Calculated properties

Within r²SCAN+rVV10 with HSE06 band edges, the F-43m ZnTe(110)/Pbcn MgTe2O5(001) heterojunction is found to have an Ev(ZnTe) - Ev(MgTe2O5) of 0.556 eV and an Ec(ZnTe) - Ec(MgTe2O5) of -0.681 eV. Within r²SCAN+rVV10 with HSE06 band edges, the Pnma GdAlO3(001)/P-3m1 SrMg2N2(10-11) heterojunction (remark: 4f levels left out) is found to have an Ev(GdAlO3) - Ev(SrMg2N2) of -2.78 eV and an Ec(GdAlO3) - Ec(SrMg2N2) of 1.11 eV.